Computed values

1. RuAsP in Pmn2₁, free holes: r2SCAN+SOC (remark: The undoped crystal's own electrons and holes change the coefficient by 10 μV/K or more up to 10¹⁸ per cm³ at 600 K and up to 10¹⁹ at 900 K, and the second set's often at heavier doping and lower temperature too. Those values hang on the gap, and on giving electrons and holes the same relaxation time. r2SCAN usually makes a gap too narrow. HSE06 gives these bands a gap of 0.98 eV) S (300 K, doping 1e+18 cm⁻³) 495 μV/K, S (300 K, doping 1e+19 cm⁻³) 305 μV/K, S (300 K, doping 1e+20 cm⁻³) 162 μV/K, S (300 K, doping 1e+21 cm⁻³) 87 μV/K
2. ordered Mg₀.₅Zn₀.₅SiAs₂ in I4̄, Fe incorporated on the Si sublattice (Fe_{Si}): r2SCAN, against HSE06's band edges donor CTL below the CB minimum 1.68 eV, acceptor ionization energy ΔEA from the valence band edge 0.51 eV, ionisation energy of the defect's deepest level with respect to the closer band edge 0.51 eV, defect emission peak energy 1.17 eV, defect capture barrier Eb (classical) 2.56 eV
3. trigonal Te(101̄0)/orthorhombic PbCl₂(101) interface: r2SCAN+rVV10 work of separation 0.359 J/m2, shortest interatomic distance across the interface 3.43 angstrom, potential step due to the interface dipole -0.306 eV
4. calcium bismuth fluoride Ca₂BiF in P2₁/c, at 300 K: r2SCAN+rVV10 cubic force at classical thermal amplitudes (% of harmonic) 20, four-phonon scattering as a percentage of all scattering of heat-carrying phonons 13, percentage of κ_lat carried by phonon coherences 11
5. ordered Zn₀.₂₅Hg₀.₇₅Te₀.₂₅Se₀.₇₅ in Cm: PBEsol lowest optical-branch frequency at the BZ center (negative for an imaginary mode) 21.66 1/cm
6. AgBi₂Se₃Cl in P2₁/m, Se vacancy defect (Vac_{Se}), site 2e at 0.69 0.25 0.59, in the growth that favours it most: r2SCAN+rVV10 with HSE06 band edges (remark: further charges may be stable) defect formation enthalpy with the Fermi energy at midgap 0.90 eV
7. Mg5Se4Te in I4/m: HSE06 (remark: doubtful) electron effective mass 0.27 m0
8. Cu2CdSiSe2S2 in Pmn21, S vacancy: the study of a defect in HSE06 (with r2SCAN+rVV10's lattice and size correction) HSE06 acceptor ionisation energy of the defect, measured from the top of the valence band 1.45 eV, energy distance from the anion vacancy's deepest charge transition level to the closer band edge with the HSE06 hybrid functional 0.46 eV
9. cesium platinum oxide Cs₃PtO₄ in I4/mmm, (100) surface, 6.7 Å film: HSE06 calculated E_gap 0.00 eV
10. KNaTeO₄ in P2₁/m: r²SCAN formation enthalpy -1.46 eV per atom
11. mullite-type GdMn₂O₅: r2SCAN+U formation enthalpy -2.64 eV per atom
12. Ba2SnSb2 in Cmc21: r2SCAN+rVV10 occupation n_5p per Ba atom 6.0, centroid of the occupied Ba 5p PDOS (E_VBM = 0) -13.97 eV, occupation n_5s per Sn atom 1.6, centroid of the occupied Sn 5s PDOS (E_VBM = 0) -7.27 eV, occupation n_5p per Sn atom 2.7, occupation n_5s per Sb atom 1.7